Computed values

NbN (niobium mononitride) in Cmcm, No. 63 by PBEsol -> cell volume V 84.91 Å³, number of formula units Z 4, volume per atom 10.61 Å³
Au in Im-3m by r²SCAN -> cell volume V 35.13 Å³, number of atoms in the cell 2
A-type cerium sesquioxide by r2SCAN+U -> cell volume V 79.30 Å³, number of formula units Z 1
Ti3Pd in Pm-3n by r²SCAN -> cell volume V (8 atoms) 128.5 Å³
La3CoGa3Sn2 in P-62m by PBEsol -> cell volume V 210.3 Å³, number of formula units Z 1, volume per atom 23.37 Å³
Na₂Sc₅AlSn₂O₂ in I4/mmm, No. 139 by r²SCAN -> cell volume V 499.0 Å³, number of atoms in the cell 24, volume per atom 20.79 Å³
barium strontium rhodium germanide BaSrRhGe in R3m, No. 160 by PBEsol -> cell volume V (hexagonal axes) 406.4 Å³, number of atoms in the cell 12, volume per atom 33.87 Å³
potassium rhodium selenide KRhSe₂ in P-3m1, No. 164 by HSE06 -> cell volume V (4 atoms) 91.80 Å³
Ni₅SiP in P4/mmm, No. 123 by PET-OMat-S (machine-learned potential) -> cell volume V 78.18 Å³, number of formula units Z 1
SiS2-type beryllium bromide by AM05 (remark: it relaxed far from the starting structure) -> cell volume V 812.4 Å³, number of formula units Z 4
cadmium scandium bismuth oxide Cd₂ScBiO₆ in R3, No. 146 by HSE06 -> cell volume V (hexagonal axes) 388.8 Å³, number of formula units Z 3
lead mercury iodide PbHgI₄ in Cm, No. 8 by r2SCAN+rVV10 -> cell volume V (12 atoms) 497.6 Å³, volume per atom 41.47 Å³
La2Pd4Al3Si in P-4m2 by r²SCAN -> cell volume V 193.7 Å³, number of atoms in the cell 10
iridium nickel silicide IrNi₃Si₈ in P4/mmm, No. 123 by PBEsol -> cell volume V (Z = 1) 162.5 Å³
InAl₃N₃As in R3m, No. 160 by r²SCAN -> cell volume V (hexagonal axes, 24 atoms) 343.0 Å³, volume per atom 14.29 Å³
Cd₂OSe in I-42d, No. 122 by SCAN+rVV10 -> cell volume V (Z = 4) 342.5 Å³
Cu₂S (cuprous sulfide) in P-3m1, No. 164 by r2SCAN+rVV10 -> cell volume V 41.76 Å³, number of formula units Z 1
Sn₃SiC₄ in P-43m, No. 215 by LAK -> cell volume V 118.4 Å³, number of formula units Z 1
scandium barium tantalum oxide ScBa₂TaO₆ in Pmm2, No. 25 by PBEsol -> cell volume V (Z = 1) 138.2 Å³
cesium rubidium iridium sulfide Cs₂RbIr₃S₆ in Cm, No. 8 by PBEsol -> cell volume V 514.0 Å³, number of formula units Z 2, volume per atom 21.42 Å³
sodium magnesium bismuth antimonide Na₄Mg₂Bi₂Sb₃ in P4/nmm, No. 129 by r²SCAN -> cell volume V (Z = 2) 620.8 Å³, volume per atom 28.22 Å³
D022 VPd₃ in I4/mmm, No. 139 by MEAM (force field) (remark: not the ground state) -> cell volume V (Z = 2) 116.1 Å³
SmRu₂SiC in Cmcm, No. 63 by PBE -> cell volume V (Z = 4) 309.8 Å³, volume per atom 15.49 Å³
In2Sb2SeSTe4 in Imm2 by PET-OMat-S (machine-learned potential) -> cell volume V 589.1 Å³, number of formula units Z 2
indium gallium aluminum phosphide In₂GaAlP₄ in Amm2, No. 38 by PBEsol -> cell volume V 363.1 Å³, number of formula units Z 2
WO3 in Pm-3m by LDA -> cell volume V (4 atoms) 54.27 Å³
Li₃MoO₃Cl₃ in R3, No. 146 by PET-OMAD-S (machine-learned potential) -> cell volume V (hexagonal axes) 438.3 Å³, number of formula units Z 3, volume per atom 14.61 Å³
CuF₂ (cupric fluoride) in I4₁/amd, No. 141 by r²SCAN -> cell volume V 149.2 Å³, number of atoms in the cell 12
InAl₂NP₂ in P3m1, No. 156 by revPBE+D3(BJ) -> cell volume V 108.3 Å³, number of formula units Z 1
Ba₃Ag₉Zn₂ intermetallic in Immm, No. 71 by r²SCAN -> cell volume V (28 atoms) 688.5 Å³, volume per atom 24.59 Å³
vanadium molybdenum carbide V₂Mo₂C₃ in C2/m, No. 12 by PBEsol -> cell volume V 145.1 Å³, number of formula units Z 2
PdNiBi intermetallic in P-62m, No. 189 by LDA -> cell volume V 151.4 Å³, number of atoms in the cell 9